PbSbPS (No. 160) by r2SCAN -> cell volume (hexagonal axes) 311.9 Å³, number of formula units Z 3
Ta2TiSe4S2 (No. 156) by r²SCAN+rVV10 -> cell volume 198.0 Å³, number of formula units Z 1
Fe3Mn (No. 225) by r2SCAN -> cell volume (Z = 4) 200.5 Å³, volume per atom 12.53 Å³
Hf2ZrIr2In3 (Amm2) by r2SCAN -> cell volume (16 atoms) 317.8 Å³
C7H7NO3Te (No. 2) by rVV10 -> cell volume (38 atoms) 405.4 Å³, volume per atom 10.67 Å³
SrBaK5Sb3 (No. 119) by PBE+D4 -> cell volume (Z = 2) 868.8 Å³
Fe2Ca3O6 (No. 139) by r²SCAN+U -> cell volume (22 atoms) 274.3 Å³
SnCo3N (No. 227) by r2SCAN -> cell volume (Z = 16) 989.6 Å³
Sn2AuP (No. 166) by r2SCAN -> cell volume (hexagonal axes, 12 atoms) 265.8 Å³, volume per atom 22.15 Å³
Ga2InBSb3P (No. 8) by PBEsol -> cell volume 398.2 Å³, number of atoms in the cell 16
FeSi-type OsSi (P213) by r²SCANh -> cell volume 106.6 Å³, number of formula units Z 4, volume per atom 13.33 Å³
Al2Ir3Mo (No. 123) by PET-OMAD-S (machine-learned potential) -> cell volume 82.64 Å³, number of formula units Z 1